TiFe2Ni (P4/mmm); r²SCAN; unit cell volume (Z = 1) 48.76 Å³
Pt3 Sc2 Ti1 (Immm, no. 71); revTPSS; unit cell volume (12 atoms) 207.8 Å³; volume per atom 17.32 Å³
C1 Hf2 N3 Zr2 (Pmmm, no. 47); GGA-PBEsol; cell volume V 94.38 Å³; number of formula units Z 1
Bi4 Br2 Cl1 I1 Se4 (Cm, no. 8); r²SCAN+D3(BJ); cell volume (24 atoms) 788.6 Å³
Ag1 H3 Li2 (C2/m, no. 12); BLYP; volume of the conventional unit cell 226.5 Å³; number of formula units Z 4; volume per atom 9.439 Å³
Ge2 N4 Pb1 Si1 (I-4, no. 82); PET-OMAD-S (machine-learned potential); conventional cell volume (16 atoms) 213.4 Å³; volume per atom 13.34 Å³
erlichmanite (osmium disulfide); GGA-PBEsol; unit cell volume 176.4 Å³; number of formula units Z 4; volume per atom 14.70 Å³
Cu4 Ni1 Ru5 (P3m1, no. 156); GGA-PBEsol; unit cell volume (Z = 1) 125.2 Å³